| formula | symmetry | case | functional | remark | result |
|---|---|---|---|---|---|
| Pmmn CrSBr(001) grown on P-3m1 SnS2(0001) | - | - | r2SCAN+rVV10 | - | W_sep 0.18 J/m2; shortest nearest-neighbor distance across the interface 3.49 Å; interface dipole barrier 0.00 eV |
| Y2Ni3PtGe4 | P-4m2 | - | DFT-r2SCAN | - | calculated density 8.56 g cm⁻³ |
| orthorhombic LaAgTe2 | #19 | - | HISS | - | effective mass of electrons 0.56 m_0 |
| tetragonal strontium titanium oxide | - | Co diffusing interstitially, charge state +3, unpaired electrons: 2 | RPA+ on HSE06's orbitals | If the spin changes on the way, to 4 unpaired electrons, the barrier in HSE06 could be as low as 1.76 eV; this method missed its lab check | migration energy for three-dimensional diffusion 1.94 eV |
| orthorhombic SrMg2Zr2O7 | #44 | - | DFT-r2SCAN | - | directional harmonic mean hole mass ⟨1/mh*⟩⁻¹ 1.634 m_0 |
| tetragonal Sr2Ag3ZnSn4 | #115 | - | DFT-r2SCAN | - | unsigned quadrupole coupling constant (QCC) of Zn 5.16 MHz; highest Zn NQR frequency 1.55 MHz |
| monoclinic ZnTiV(PO4)3 | #9 | - | r2SCAN+U | - | V magnetic moment 1.49 Bohr magnetons |
| orthorhombic Ra2UO3N | #71 | - | DFT-r2SCAN | - | magnetic moment 0.00 Bohr magnetons per atom |
| cadmium(II) telluride (CdTe) | - | Ag_Cd–Na_Cd | DFT-HSE06 | - | charge-state transition level (0/−2) referenced to the VBM 0.63 eV; charge-state transition level (0/−2) under the CBM 0.89 eV |
| tetragonal iron digermanide (FeGe2) | #123 | opposite spins on successive (001) layers | MS0 | - | magnetic moment 0.00 Bohr magnetons per atom |
| trigonal BaPtUO6 | #163 | - | r2SCAN shifted to the HSE06 gap | - | optical absorption edge at 1 μm⁻¹ (direct transitions only) 3.41 eV; theoretical absorption onset energy minus bandgap 0.39 eV; optical absorption edge at 10 μm⁻¹ (direct transitions only) 4.00 eV; coefficient of direct absorption for 589 nm light 0.00 per μm; ideal solar cell efficiency for a 0.5 μm thick absorber with direct absorption only 1.8 % |
| triclinic C12H26Br2CaN6O8 | #2 | - | r2SCAN+rVV10 | - | conduction-band density-of-states effective mass 3.1 m_0; conduction band effective density of states Nc at 300 K 1.4e+20 cm^-3; energy of the next conduction band above the lowest one 0.09 eV; valence-band hole effective mass 7.2 m_0; density of states effective mass of holes 7.2 m_0; effective DOS Nv (T = 300 K) 4.9e+20 cm^-3 |
| cubic Ca3Ru4Ge4 | #217 | - | DFT-r2SCAN | - | E_form -0.56 eV atom⁻¹ |
| orthorhombic Ni2CuB | #62 | - | DFT-r2SCAN | - | volume per atom 9.4 Å3/atom |
| cubic Ta3Co3C | #227 | Va_C^0, at the C-rich extreme | DFT-r2SCAN | - | E_form 1.65 eV |
| junction between BaxCa1−xZrO3 (x = 0.5) and SrHfxTi1−xO3 (x = 0.5) on SrHf0.5Ti0.5O3(001) | - | - | a dielectric-dependent hybrid+SOC | this method failed a lab check: barrier for electrons | conduction band step from Ba0.5Ca0.5ZrO3 to SrHf0.5Ti0.5O3 -0.468 eV |
| S0.44Ge0.22Se0.21Sb0.13 glass | - | - | r2SCAN+rVV10 | a learned potential made the glass; this method failed its lab check; its conductivities tend to be low | thermal conductivity (Allen-Feldman, 600 K) 0.172 W m-1 K-1 |
| tetragonal V2Co | #140 | - | MACE-MPA-0 (machine-learned potential) | - | E_form -0.08 eV atom⁻¹ |
| BaCa3Rh | Pmma | - | DFT-r2SCAN | - | volume per atom 38.4 Å3/atom |
| tetragonal Ag4Cl2IBr | #82 | - | DFT-HSE06 | - | volume per atom 30.5 Å3/atom |
| tetragonal Mn2CoSi | #139 | - | DFT-r2SCAN | - | optical absorption per unit volume of a small spherical particle in water between 400 and 700 nm 9.4 μm²/μm³; optical absorption per unit volume of a small spherical particle in water between 700 and 1350 nm 4.2 μm²/μm³ |
| orthorhombic Fe2RhPt | #65 | - | DFT-r2SCAN | - | bulk elastic modulus 215 GPa |
| V5Mo | Cmmm | - | DFT-r2SCAN | - | shear modulus 47.2 GPa; Young's modulus 130 GPa; transverse contraction ratio 0.37; calculated density 7.08 g cm⁻³; bulk modulus (K) 169 GPa; A^U 1.4 |
| trigonal ZnSnTeO6 | #150 | - | DFT-r2SCAN | - | Frohlich constant for electrons 1.32; electron polaron stabilization energy 83 meV; electron effective mass including polaronic renormalisation 0.34 m_0; average LO phonon energy 62 meV |
| Ba2AlSbO6 | Fm-3m | electrons | r2SCAN+SOC | - | Seebeck coefficient at 600 K and a carrier concentration of 1e+18 cm⁻³ -421 μV K⁻¹; Seebeck coefficient at 600 K and a carrier concentration of 1e+19 cm⁻³ -229 μV K⁻¹; Seebeck coefficient at 600 K and a carrier concentration of 1e+20 cm⁻³ -79 μV K⁻¹ |
| BeZnSeTe | R3m | - | DFT-r2SCAN | - | calculated density 5.100 g cm⁻³; nearest-neighbor distance averaged over all atoms 2.404 Å; a-axis lattice constant 4.007 Å; cell parameter along the c axis 39.47 Å; average distance from the Be site to its 4 nearest neighbors 2.384 Å |
| rhombohedral YAmO4 | #166 | - | DFT-r2SCAN | - | volume magnetization μ0M 0.61 T; spin polarisation at the Fermi level 100 % |
| ZnxMg1−xAl2O4 (x = 0.625) | #227 | random solid solution | DFT-HSE06 | - | theoretical fundamental gap including spin–orbit effects 6.33 eV; theoretical band gap bowing parameter 0.45 eV |
| FeIrAl2 | P4/mmm | - | r2SCAN+SOC | - | Ir orbital moment for magnetization along the c axis 0.006 Bohr magnetons |
| TaNiCuAl | F-43m | - | DFT-r2SCAN | - | R(450 nm) 44 %; R(550 nm) 46 %; R(633 nm) 43 %; R(650 nm) 44 % |
| FeGeAsO | P4/nmm | (001) surface, ending in Fe2O2 over As | r2SCAN+rVV10 | - | workfunction 3.88 eV |
| SrGe/GaAs(110) stack | - | - | r2SCAN with HSE06 band edges | this method failed its lab check | barrier height ΦBn 0.49 eV; barrier height ΦBp 0.74 eV |